Simulation summary

r2SCAN+SOC predicts that holes in Al2SbAs in P-4m2 (remark: The undoped crystal's own electrons and holes change the coefficient by 10 μV/K or more up to 10¹⁸ per cm³ at 900 K, and the second set's often at heavier doping and lower temperature too. Those values hang on the gap, and on giving electrons and holes the same relaxation time. r2SCAN usually makes a gap too narrow. HSE06 gives these bands a gap of 1.14 eV) has a 900 K Seebeck coefficient when doped to 1e+18 carriers per cubic centimeter of 598 μV/K, a 900 K Seebeck coefficient when doped to 1e+19 carriers per cubic centimeter of 427 μV/K, a 900 K Seebeck coefficient when doped to 1e+20 carriers per cubic centimeter of 247 μV/K and a 900 K Seebeck coefficient when doped to 1e+21 carriers per cubic centimeter of 115 μV/K.
HSE06+SOC gives holes in Sr3Al4O9 in P-1 (remark: The holes are so heavy that they may hop rather than move in bands, which the calculation assumes) a 900 K Seebeck coefficient when doped to 1e+18 carriers per cubic centimeter of 836 μV/K, a 900 K Seebeck coefficient when doped to 1e+19 carriers per cubic centimeter of 638 μV/K, a 900 K Seebeck coefficient when doped to 1e+20 carriers per cubic centimeter of 439 μV/K and a 900 K Seebeck coefficient when doped to 1e+21 carriers per cubic centimeter of 240 μV/K.
r2SCAN+SOC gives hole-type charge carriers in Cu<sub>2</sub>HfTe<sub>3</sub> in #12 (remark: The undoped crystal's own electrons and holes change the coefficient by 10 μV/K or more up to 10¹⁹ per cm³ at 300 K, up to 10¹⁹ at 600 K and up to 10²⁰ at 900 K, and the second set's often at heavier doping and lower temperature too. Those values, of which some even have their sign reversed, hang on the gap, and on giving electrons and holes the same relaxation time. r2SCAN usually makes a gap too narrow. HSE06 gives these bands a gap of 0.41 eV) a 900 K Seebeck coefficient when doped to 1e+18 carriers per cubic centimeter of -5 μV/K, a 900 K Seebeck coefficient when doped to 1e+19 carriers per cubic centimeter of 15 μV/K, a 900 K Seebeck coefficient when doped to 1e+20 carriers per cubic centimeter of 115 μV/K and a 900 K Seebeck coefficient when doped to 1e+21 carriers per cubic centimeter of 78 μV/K.
HSE06+SOC gives hole-type charge carriers in BaPdF<sub>4</sub> in #140 (remark: The holes are so heavy that they may hop rather than move in bands, which the calculation assumes) a 900 K Seebeck coefficient when doped to 1e+18 carriers per cubic centimeter of 846 μV/K, a 900 K Seebeck coefficient when doped to 1e+19 carriers per cubic centimeter of 647 μV/K, a 900 K Seebeck coefficient when doped to 1e+20 carriers per cubic centimeter of 449 μV/K and a 900 K Seebeck coefficient when doped to 1e+21 carriers per cubic centimeter of 247 μV/K.
r2SCAN+SOC predicts that hole-type charge carriers in LiYSiO<sub>4</sub> in #14 has a 900 K Seebeck coefficient when doped to 1e+18 carriers per cubic centimeter of 812 μV/K, a 900 K Seebeck coefficient when doped to 1e+19 carriers per cubic centimeter of 614 μV/K, a 900 K Seebeck coefficient when doped to 1e+20 carriers per cubic centimeter of 417 μV/K and a 900 K Seebeck coefficient when doped to 1e+21 carriers per cubic centimeter of 228 μV/K.
r2SCAN+SOC predicts that n-type carriers in AuInS in #14 (remark: The undoped crystal's own electrons and holes change the coefficient by 10 μV/K or more up to 10¹⁸ per cm³ at 900 K, and the second set's often at heavier doping and lower temperature too. Those values hang on the gap, and on giving electrons and holes the same relaxation time. r2SCAN usually makes a gap too narrow. HSE06 gives these bands a gap of 1.37 eV) has a 900 K Seebeck coefficient when doped to 1e+18 carriers per cubic centimeter of -644 μV/K, a 900 K Seebeck coefficient when doped to 1e+19 carriers per cubic centimeter of -476 μV/K, a 900 K Seebeck coefficient when doped to 1e+20 carriers per cubic centimeter of -281 μV/K and a 900 K Seebeck coefficient when doped to 1e+21 carriers per cubic centimeter of -110 μV/K.
HSE06+SOC gives n-type carriers in Mg<sub>2</sub>HfZrN<sub>4</sub> in #10 a 900 K Seebeck coefficient when doped to 1e+18 carriers per cubic centimeter of -633 μV/K, a 900 K Seebeck coefficient when doped to 1e+19 carriers per cubic centimeter of -435 μV/K, a 900 K Seebeck coefficient when doped to 1e+20 carriers per cubic centimeter of -243 μV/K and a 900 K Seebeck coefficient when doped to 1e+21 carriers per cubic centimeter of -88 μV/K.
HSE06+SOC predicts that n-type carriers in Bi<sub>4</sub>V<sub>2</sub>O<sub>11</sub> in #8 has a 900 K Seebeck coefficient when doped to 1e+18 carriers per cubic centimeter of -722 μV/K, a 900 K Seebeck coefficient when doped to 1e+19 carriers per cubic centimeter of -524 μV/K, a 900 K Seebeck coefficient when doped to 1e+20 carriers per cubic centimeter of -327 μV/K and a 900 K Seebeck coefficient when doped to 1e+21 carriers per cubic centimeter of -144 μV/K.
r2SCAN+SOC gives holes in MgHg4Te5 in I-4m2 (remark: The undoped crystal's own electrons and holes change the coefficient by 10 μV/K or more up to 10¹⁹ per cm³ at 300 K, up to 10¹⁹ at 600 K and up to 10²⁰ at 900 K, and the second set's often at heavier doping and lower temperature too. Those values, of which some even have their sign reversed, hang on the gap, and on giving electrons and holes the same relaxation time. r2SCAN can close a real gap. HSE06 gives these bands a gap of 0.22 eV) a 900 K Seebeck coefficient when doped to 1e+18 carriers per cubic centimeter of -65 μV/K, a 900 K Seebeck coefficient when doped to 1e+19 carriers per cubic centimeter of -8 μV/K, a 900 K Seebeck coefficient when doped to 1e+20 carriers per cubic centimeter of 181 μV/K and a 900 K Seebeck coefficient when doped to 1e+21 carriers per cubic centimeter of 82 μV/K.
r2SCAN+SOC predicts that hole-type charge carriers in Sr<sub>2</sub>Zn<sub>2</sub>Sb<sub>2</sub>O in #194 (remark: The undoped crystal's own electrons and holes change the coefficient by 10 μV/K or more up to 10¹⁸ per cm³ at 900 K, and the second set's often at heavier doping and lower temperature too. Those values hang on the gap, and on giving electrons and holes the same relaxation time. r2SCAN usually makes a gap too narrow. HSE06 gives these bands a gap of 0.94 eV) has a 900 K Seebeck coefficient when doped to 1e+18 carriers per cubic centimeter of 284 μV/K, a 900 K Seebeck coefficient when doped to 1e+19 carriers per cubic centimeter of 291 μV/K and a 900 K Seebeck coefficient when doped to 1e+20 carriers per cubic centimeter of 138 μV/K.
HSE06+SOC gives electrons in Lu2Ge2O7 in P41212 a 900 K Seebeck coefficient when doped to 1e+18 carriers per cubic centimeter of -524 μV/K, a 900 K Seebeck coefficient when doped to 1e+19 carriers per cubic centimeter of -327 μV/K and a 900 K Seebeck coefficient when doped to 1e+20 carriers per cubic centimeter of -149 μV/K.
HSE06+SOC gives n-type carriers in HgS in #176 a 900 K Seebeck coefficient when doped to 1e+18 carriers per cubic centimeter of -347 μV/K, a 900 K Seebeck coefficient when doped to 1e+19 carriers per cubic centimeter of -198 μV/K and a 900 K Seebeck coefficient when doped to 1e+20 carriers per cubic centimeter of -71 μV/K.
HSE06+SOC predicts that hole-type charge carriers in K<sub>2</sub>SrCr<sub>2</sub>O<sub>8</sub> in #166 has a 900 K Seebeck coefficient when doped to 1e+18 carriers per cubic centimeter of 812 μV/K, a 900 K Seebeck coefficient when doped to 1e+19 carriers per cubic centimeter of 614 μV/K, a 900 K Seebeck coefficient when doped to 1e+20 carriers per cubic centimeter of 416 μV/K and a 900 K Seebeck coefficient when doped to 1e+21 carriers per cubic centimeter of 224 μV/K.
r2SCAN+SOC predicts that n-type carriers in Ti<sub>2</sub>Pt<sub>2</sub>InBi in #122 (remark: The undoped crystal's own electrons and holes change the coefficient by 10 μV/K or more up to 10¹⁸ per cm³ at 600 K and up to 10²⁰ at 900 K, and the second set's often at heavier doping and lower temperature too. Those values, of which some even have their sign reversed, hang on the gap, and on giving electrons and holes the same relaxation time) has a 900 K Seebeck coefficient when doped to 1e+18 carriers per cubic centimeter of 159 μV/K, a 900 K Seebeck coefficient when doped to 1e+19 carriers per cubic centimeter of -131 μV/K, a 900 K Seebeck coefficient when doped to 1e+20 carriers per cubic centimeter of -416 μV/K and a 900 K Seebeck coefficient when doped to 1e+21 carriers per cubic centimeter of -235 μV/K.
HSE06+SOC gives n-type carriers in NaTlO<sub>2</sub> in #166 a 900 K Seebeck coefficient when doped to 1e+18 carriers per cubic centimeter of -472 μV/K, a 900 K Seebeck coefficient when doped to 1e+19 carriers per cubic centimeter of -278 μV/K and a 900 K Seebeck coefficient when doped to 1e+20 carriers per cubic centimeter of -111 μV/K.
r2SCAN+SOC gives electrons in Y5ScN6 in C2/m (remark: The undoped crystal's own electrons and holes change the coefficient by 10 μV/K or more up to 10¹⁸ per cm³ at 600 K and up to 10¹⁹ at 900 K, and the second set's often at heavier doping and lower temperature too. Those values hang on the gap, and on giving electrons and holes the same relaxation time. r2SCAN usually makes a gap too narrow. HSE06 gives these bands a gap of 1.05 eV) a 900 K Seebeck coefficient when doped to 1e+18 carriers per cubic centimeter of -195 μV/K, a 900 K Seebeck coefficient when doped to 1e+19 carriers per cubic centimeter of -330 μV/K, a 900 K Seebeck coefficient when doped to 1e+20 carriers per cubic centimeter of -200 μV/K and a 900 K Seebeck coefficient when doped to 1e+21 carriers per cubic centimeter of -64 μV/K.
HSE06+SOC gives hole-type charge carriers in SrIn<sub>2</sub>P<sub>2</sub> in #166 a 900 K Seebeck coefficient when doped to 1e+18 carriers per cubic centimeter of 482 μV/K, a 900 K Seebeck coefficient when doped to 1e+19 carriers per cubic centimeter of 290 μV/K and a 900 K Seebeck coefficient when doped to 1e+20 carriers per cubic centimeter of 124 μV/K.
r2SCAN+SOC gives n-type carriers in SrCa<sub>5</sub>S<sub>6</sub> in #12 a 900 K Seebeck coefficient when doped to 1e+18 carriers per cubic centimeter of -643 μV/K, a 900 K Seebeck coefficient when doped to 1e+19 carriers per cubic centimeter of -445 μV/K, a 900 K Seebeck coefficient when doped to 1e+20 carriers per cubic centimeter of -251 μV/K and a 900 K Seebeck coefficient when doped to 1e+21 carriers per cubic centimeter of -87 μV/K.
r2SCAN+SOC predicts that n-type carriers in Lu<sub>2</sub>O<sub>2</sub>S in #164 has a 900 K Seebeck coefficient when doped to 1e+18 carriers per cubic centimeter of -676 μV/K, a 900 K Seebeck coefficient when doped to 1e+19 carriers per cubic centimeter of -478 μV/K, a 900 K Seebeck coefficient when doped to 1e+20 carriers per cubic centimeter of -284 μV/K and a 900 K Seebeck coefficient when doped to 1e+21 carriers per cubic centimeter of -120 μV/K.
HSE06+SOC gives n-type carriers in La<sub>4</sub>Zr<sub>3</sub>O<sub>12</sub> in #2 a 900 K Seebeck coefficient when doped to 1e+18 carriers per cubic centimeter of -716 μV/K, a 900 K Seebeck coefficient when doped to 1e+19 carriers per cubic centimeter of -518 μV/K, a 900 K Seebeck coefficient when doped to 1e+20 carriers per cubic centimeter of -320 μV/K and a 900 K Seebeck coefficient when doped to 1e+21 carriers per cubic centimeter of -126 μV/K.
HSE06+SOC predicts that hole-type charge carriers in Ba<sub>2</sub>Sb<sub>2</sub>O<sub>2</sub>Se<sub>3</sub> in #12 has a 900 K Seebeck coefficient when doped to 1e+18 carriers per cubic centimeter of 651 μV/K, a 900 K Seebeck coefficient when doped to 1e+19 carriers per cubic centimeter of 454 μV/K, a 900 K Seebeck coefficient when doped to 1e+20 carriers per cubic centimeter of 262 μV/K and a 900 K Seebeck coefficient when doped to 1e+21 carriers per cubic centimeter of 97 μV/K.
r2SCAN+SOC gives n-type carriers in Y<sub>3</sub>In<sub>3</sub>ZrSe<sub>8</sub> in #166 (remark: The undoped crystal's own electrons and holes change the coefficient by 10 μV/K or more up to 10¹⁸ per cm³ at 300 K, up to 10¹⁹ at 600 K and up to 10²⁰ at 900 K, and the second set's often at heavier doping and lower temperature too. Those values, of which some even have their sign reversed, hang on the gap, and on giving electrons and holes the same relaxation time. r2SCAN usually makes a gap too narrow. HSE06 gives these bands a gap of 0.48 eV) a 900 K Seebeck coefficient when doped to 1e+18 carriers per cubic centimeter of 94 μV/K, a 900 K Seebeck coefficient when doped to 1e+19 carriers per cubic centimeter of 39 μV/K, a 900 K Seebeck coefficient when doped to 1e+20 carriers per cubic centimeter of -208 μV/K and a 900 K Seebeck coefficient when doped to 1e+21 carriers per cubic centimeter of -113 μV/K.
r2SCAN+SOC gives hole-type charge carriers in RbNbB<sub>2</sub>O<sub>6</sub> in #31 a 900 K Seebeck coefficient when doped to 1e+18 carriers per cubic centimeter of 799 μV/K, a 900 K Seebeck coefficient when doped to 1e+19 carriers per cubic centimeter of 601 μV/K, a 900 K Seebeck coefficient when doped to 1e+20 carriers per cubic centimeter of 402 μV/K and a 900 K Seebeck coefficient when doped to 1e+21 carriers per cubic centimeter of 204 μV/K.
HSE06+SOC gives n-type carriers in ZnSiP in #12 a 900 K Seebeck coefficient when doped to 1e+18 carriers per cubic centimeter of -96 μV/K, a 900 K Seebeck coefficient when doped to 1e+19 carriers per cubic centimeter of -269 μV/K, a 900 K Seebeck coefficient when doped to 1e+20 carriers per cubic centimeter of -195 μV/K and a 900 K Seebeck coefficient when doped to 1e+21 carriers per cubic centimeter of -107 μV/K.